{"formula": "Au₂AgSn", "sg": "P4/mmm", "xc": "r²SCAN+rVV10", "unit cell volume (Z = 1) [Å³]": 76.28, "volume per atom [Å³]": 19.07}